Task: estimate the r2SCAN+DMFT at 600 K with a fixed double counting result for Fe2Pt3 [Fdd2].
Answer: magnetic-ion PDOS normalized to the total DOS at the poorer DMFT gap edge (0 when the gap is absent or determined by a wide band) 0.00 % and average long-lived magnetic moment of the Fe atoms from DMFT 2.72 μ_B

Task: estimate the PBEsol+DMFT at 600 K with a fixed double counting result for V3Co2Ru6Zn [P-3m1] (double counting: fixed, bands: pbesol, kelvin: 600).
Answer: magnetic-ion PDOS normalized to the total DOS at the poorer DMFT gap edge (0 when the gap is absent or determined by a wide band) 0.00 %

Task: estimate the r2SCAN+DMFT at 600 K result for Cs2MnS2 [Ibam].
Answer: magnetic-ion PDOS normalized to the total DOS at the poorer DMFT gap edge (0 when the gap is absent or determined by a wide band) 23 %

Task: estimate the r2SCAN+DMFT at 600 K with a fixed double counting result for VCrMn4Co6B6 [Pmm2] (double counting: fixed, bands: r2scan, kelvin: 600).
Answer: magnetic-ion PDOS normalized to the total DOS at the poorer DMFT gap edge (0 when the gap is absent or determined by a wide band) 0.00 %

Task: estimate the PBEsol+DMFT at 600 K with a fixed double counting result for A-site-ordered perovskite YCu3Mn4O12 [Im-3] (double counting: fixed, bands: pbesol, kelvin: 600).
Answer: magnetic-ion PDOS normalized to the total DOS at the poorer DMFT gap edge (0 when the gap is absent or determined by a wide band) 0.00 %

Q: What does r2SCAN+DMFT at 600 K with U = 4 eV and a fixed double counting give for Fe3CoGa [Cm] (u: 4.0, double counting: fixed, bands: r2scan, kelvin: 600)?
A: The magnetic-ion PDOS normalized to the total DOS at the poorer DMFT gap edge (0 when the gap is absent or determined by a wide band) is 0.00 %.

Q: What does r2SCAN+DMFT at 600 K with U = 7 eV give for K2V2S5 [C2/c] (u: 7.0, double counting: following, bands: r2scan, kelvin: 600)?
A: The magnetic-ion PDOS normalized to the total DOS at the poorer DMFT gap edge (0 when the gap is absent or determined by a wide band) is 0.00 %.

Task: estimate the PBEsol+DMFT at 600 K with a fixed double counting result for CrRu4Ga2Al [P4/mmm].
Answer: magnetic-ion PDOS normalized to the total DOS at the poorer DMFT gap edge (0 when the gap is absent or determined by a wide band) 0.00 %